At the r²SCAN level, Fe3Ni on amorphous Al2O3 (remark: a learned potential made the glass) shows a Φm of the separated electrode of 4.180 eV and an unrelaxed work of separation of 1.661 J/m2. At the r²SCAN level, B12CrFe2 in Pnnm shows a ρ_calc of 4.50 g/cm³, an E_compound − E_competing phases of 7 meV per atom, an E_coh per atom of 5.96 eV atom⁻¹ and a density of states at the Fermi level of 0.13 per eV per atom.